{"formula": "LaGa(PO4)2", "sg": "P-3", "xc": "r²SCAN", "ωLO,max [cm⁻¹]": 1168}
{"formula": "CaHfO3", "sg": "Imma", "xc": "r²SCAN", "ωLO,max [cm⁻¹]": 743}
{"formula": "Cd(H2PO4)2·2H2O", "sg": "P21/c", "xc": "r2SCAN and r2SCAN+rVV10", "ωLO,max [cm⁻¹]": 3393}
{"formula": "albite (NaAlSi₃O₈)", "xc": "r²SCAN", "ωLO,max [cm⁻¹]": 1227}
{"formula": "Cs₂LiY(BH₄)₆", "sg": "Fm3̄", "xc": "r²SCAN", "ωLO,max [cm⁻¹]": 2510}
{"formula": "Sn₂IF₃", "sg": "C222₁", "xc": "r²SCAN", "ωLO,max [cm⁻¹]": 441}
{"formula": "Cr₄Se₃S₃", "sg": "R3", "xc": "r2SCAN and PBEsol+U", "ωLO,max [cm⁻¹]": 354}
{"formula": "Mg₂MnWO₆", "sg": "R3", "xc": "r2SCAN+U and HSE06", "ωLO,max [cm⁻¹]": 808}